Computed values

Formula & Symmetry & Method & Remark & Result \\
\hline
KTP-type silver titanyl phosphate & - & DFT (r2SCAN) & - & net moment 0.00 μB/formula unit \\
LuAgO2 & P6_3/mmc, no. 194 & r²SCANh & - & net moment per formula unit 0.00 μB \\
KBaYF6 & F-43m & DFT (r2SCAN) & - & total spin moment 0.00 μB per formula unit \\
Co2SbTe2Se & P2_1/c, no. 14 & DFT (r2SCAN) & - & total spin moment 1.00 μB/formula unit \\
Hf3Ti7Ga3Sb3 & P-62m, no. 189 & DFT (r2SCAN) & - & total spin moment 0.00 μB/formula unit \\
Cs2ZnSnTe4 & Cc, no. 9 & r²SCAN+rVV10 & - & magnetic moment per formula unit 0.00 μB \\
LiBaNpTe3 & Cmcm & r²SCAN+rVV10 & - & net moment 0.00 μB/formula unit \\
Sc2ZrSe3 & P-3m1, no. 164 & r²SCAN+rVV10 & - & magnetic moment 0.00 μB/formula unit \\
SnSbAs2 & R-3m & DFT (r2SCAN) & - & net moment 0.00 μB per formula unit \\
vacancy-ordered double perovskite cesium hexaiodotellurate & - & r²SCAN+rVV10 & - & total magnetic moment per formula unit 0.00 μB \\
TlCuF6 & R-3, no. 148 & r²SCAN+rVV10 & - & magnetic moment per formula unit 0.00 μB \\
FePO3 & C2/m & rev-vdW-DF2 & not the ground state & net magnetic moment 0.00 μB/formula unit \\
CrSeI & P-3m1, no. 164 & r²SCAN+rVV10 & the magnetic order is undecided & net magnetic moment 3.0 μB/formula unit \\
Ti2Mo3Si3 & I4/m, no. 87 & r²SCAN+rVV10 & - & net moment per formula unit 0.00 μB \\
Zr3O & P6_322, no. 182 & DFT (r2SCAN) & - & net magnetic moment 0.00 μB/formula unit \\
ZrPd2Ge2 & I4/mmm, no. 139 & DFT (r2SCAN) & - & net magnetic moment per formula unit 0.00 μB \\
Ag2BeCl4 & Fd-3m, no. 227 & r²SCAN+rVV10 & - & net moment 0.00 μB/formula unit \\
MgCr2V2S8 & Imm2, no. 44 & DFT (r2SCAN) & - & magnetic moment 0.00 μB per formula unit \\
B2 caesium bromide & - & r²SCAN0 & - & magnetic moment 0.00 μB per formula unit \\
Rb2BaI4 & I-42d, no. 122 & DFT (r2SCAN) & - & net magnetic moment 0.00 μB/formula unit \\
Fe3CoSn8 & P422, no. 89 & hybrid DFT (HSE06) & doubtful: the cell isn't fully relaxed; another spin order may be lower & total spin moment 0.79 μB per formula unit \\
L12 Pt3Pb & - & DFT (r2SCAN) & - & magnetic moment per formula unit 0.00 μB \\
Ag2HgSe2 & P2_1/c, no. 14 & r²SCAN+rVV10 & - & magnetic moment per formula unit 0.00 μB \\
zinc-blende aluminium phosphide & F-43m, no. 216 & HSE06+D3 & - & net magnetic moment per formula unit 0.00 μB \\